Computed values

r²SCAN+SOC run on Sn2As2Te5 (#164), holes (remark: The undoped crystal's own electrons and holes change the coefficient by 10 μV/K or more up to 10¹⁹ per cm³ at 300 K, up to 10²⁰ at 600 K and up to 10²⁰ at 900 K, and the second set's often at heavier doping and lower temperature too. Those values hang on the gap, and on giving electrons and holes the same relaxation time. r2SCAN usually makes a gap too narrow) finished: Seebeck coefficient at 900 K and a carrier concentration of 1e+20 cm⁻³ = 122 μV K⁻¹
r²SCAN+SOC run on Sr(OH)2 (strontium hydroxide) (#62), electron transport finished: Seebeck coefficient at 900 K and a carrier concentration of 1e+18 cm⁻³ = -540 μV K⁻¹, Seebeck coefficient at 900 K and a carrier concentration of 1e+19 cm⁻³ = -344 μV K⁻¹, Seebeck coefficient at 900 K and a carrier concentration of 1e+20 cm⁻³ = -161 μV K⁻¹
r²SCAN+SOC run on rhombohedral lanthanum tungsten nitride, electron transport (remark: The undoped crystal's own electrons and holes change the coefficient by 10 μV/K or more up to 10¹⁸ per cm³ at 900 K, and the second set's often at heavier doping and lower temperature too. Those values hang on the gap, and on giving electrons and holes the same relaxation time. r2SCAN usually makes a gap too narrow. HSE06 gives these bands a gap of 1.91 eV) finished: Seebeck coefficient at 900 K and a carrier concentration of 1e+18 cm⁻³ = -738 μV K⁻¹, Seebeck coefficient at 900 K and a carrier concentration of 1e+19 cm⁻³ = -555 μV K⁻¹, Seebeck coefficient at 900 K and a carrier concentration of 1e+20 cm⁻³ = -358 μV K⁻¹, Seebeck coefficient at 900 K and a carrier concentration of 1e+21 cm⁻³ = -165 μV K⁻¹
r²SCAN+SOC run on ZnInGaTeSe3 (#1), holes finished: Seebeck coefficient at 900 K and a carrier concentration of 1e+18 cm⁻³ = 674 μV K⁻¹, Seebeck coefficient at 900 K and a carrier concentration of 1e+19 cm⁻³ = 477 μV K⁻¹, Seebeck coefficient at 900 K and a carrier concentration of 1e+20 cm⁻³ = 288 μV K⁻¹, Seebeck coefficient at 900 K and a carrier concentration of 1e+21 cm⁻³ = 133 μV K⁻¹